Simulation summary

Crystal, Space group, Functional, Cohesive energy with spin-orbit coupling [eV/atom]
monoclinic NaYMgWO6, P21, r2SCAN, 6.07